1. CrOCl (Pmmn): optB86b-vdW unit-cell volume 94.38 Å³, number of formula units Z 2
2. MgCdSn2O6 (R3): HSE06 volume of the unit cell (hexagonal axes) 358.2 Å³, number of formula units Z 3, volume per atom 11.94 Å³
3. CdZn3Se2Te2 (Pm): PET-OMat-S (machine-learned potential) unit cell volume 224.9 Å³, number of formula units Z 1, volume per atom 28.11 Å³
4. ordered Sr0.75Ca0.25B2O4 (P2): r2SCAN unit cell volume (28 atoms) 334.9 Å³, volume per atom 11.96 Å³